Compound  Space group  System  Theory  Remark  Surface ionization energy [eV]
MoLa2N4  P2_1/c, No. 14  (011) surface plane, terminated by N over N and LaN, from the bulk band edges  HSE06  -  4.4
ordered AlP0.2Sb0.8  R3m, No. 160  (11-20) surface plane, thickness t = 8.5 Å  HISS  -  5.7
Al2Ge2O7  P21/c  (010) surface, ending in 2 O over Al, from the bulk band edges  HSE06  -  9.1
LiAuS  Fddd  (011) surface  r2SCAN+rVV10  -  5.1
quadruple perovskite Mn4Cu3CaO12  Im-3, No. 204  (310) surface plane, terminated by O over CuMn2 (out of Cu2Mn2) and O, from the bulk band edges  HSE06  -  6.2
WSr2O5  C2/c, No. 15  (100) surface plane, terminated by Sr over 2 O, from the bulk band edges  HSE06  -  4.4
PdRb2N2O4Cl2  Cmce, No. 64  (001) surface plane, thickness t = 11.6 Å  HSE06  -  7.2
Rb3Sb2Br9  P-3m1, No. 164  (10-12) surface plane, terminated by half a layer of Br over Sb, from the bulk band edges  HSE06  -  6.1
Rb2Ga2O(BO3)2  P21/c  (010) surface, ending in O over 2 O, from the bulk band edges  HSE06  -  7.6
orthorhombic CuGeO3  -  nanosheet, 1-layer slab  HSE06+D3(BJ)  not the ground state  8.0
Bi3PS3  P2_1/m, No. 11  (001) surface plane, terminated by S over Bi2P, from the bulk band edges  HSE06  -  4.7
stannite-type ZnCu2GeS4  -  (001) surface plane, terminated by half a layer of Cu over 2 S, from the bulk band edges  HSE06  -  5.3
Cu2SiTe3  Cc  (021) surface, ending in Te over Cu, Te and Si, from the bulk band edges  HSE06  -  4.5
Sn2Mg2GeO8  C2/m, No. 12  (100) surface plane, thickness t = 5.0 Å  HSE06  -  8.2
Cu2MnGeSe4  Pmn21  (110) surface, ending in MnSe over CuSe, from the bulk band edges  HSE06  -  5.6
Ca3Ni2O7  Cmc21  (100) surface, ending in O over Ca, from the bulk band edges  r²SCAN  -  4.1
TaBiO4  Pnna, No. 52  (101) surface plane, terminated by Bi over O, from the bulk band edges  HSE06  -  6.5
ordered TlSbSe0.5S1.5  P-1, No. 2  (100) surface plane  r²SCAN  -  5.3
NbMgSmCaO6  Pc, No. 7  (010) surface plane  r²SCAN  4f levels left out  6.6
ZrBaSiO5  C2/c, No. 15  (100) surface plane, terminated by O over O and BaZrSiO, from the bulk band edges  HSE06  -  6.9
W2CdRb4O6F6  R-3m, No. 166  (0001) surface plane  r2SCAN+rVV10  -  6.0
InO2H  Pmn2_1, No. 31  (110) surface plane  r2SCAN+rVV10  -  6.8
Nb3InLiCl9  P-1, No. 2  (001) surface plane, terminated by In over Cl, from the bulk band edges  HSE06  -  5.2
ordered Cd0.5Zn0.5O  Pna2_1, No. 33  (010) surface plane, terminated by O over CdZn, from the bulk band edges  HSE06  -  6.7
anticotunnite Li2O  -  (001) surface plane  r²SCAN  -  4.0
Zn3Se2Te  P6_3mc, No. 186  (10-10) surface plane, thickness t = 7.1 Å  GGA-PBEsol  -  5.2
Nd2PbSi2Se8  C2/c, No. 15  (11-1) surface plane  r2SCAN+rVV10  4f levels left out  5.5
AuPO4  C2/c, No. 15  (001) surface plane, terminated by half a layer of Au over O, from the bulk band edges  HSE06  -  7.7
La2NiScO6  P21/c  (10-1) surface, ending in O over O and O, from the bulk band edges  r2SCAN+U  -  5.6
Zn2GeSiSb4  I-4  (100) surface  r²SCAN  -  4.8
n = 2 Ruddlesden–Popper Ti2Sr3O7  -  (001) surface plane  r²SCAN  -  4.0
ordered CdSn0.5Ge0.5P2  I-4, No. 82  (110) surface plane, terminated by P over CdSn, from the bulk band edges  r²SCAN  -  5.3